Calculations on Cd2 Cl9 Cu1 Rb3 (space group P-3m1, trigonal) with r2SCAN+rVV10 yield a calculated whole band gap of the insulating spin of 2.41 eV. With r²SCAN, we obtain for Ba3 Ca1 O9 Pt2 (space group P-3m1, trigonal) a calculated whole band gap of the insulating spin of 1.68 eV. With r2SCAN+U, we obtain for Cu2 F9 K3 Ni1 (space group P-3m1, trigonal) a calculated whole band gap of the insulating spin of 4.29 eV. Calculations on Na3 O8 Rb1 (space group I4/mmm, tetragonal) with r²SCAN yield a calculated whole band gap of the insulating spin of 3.92 eV.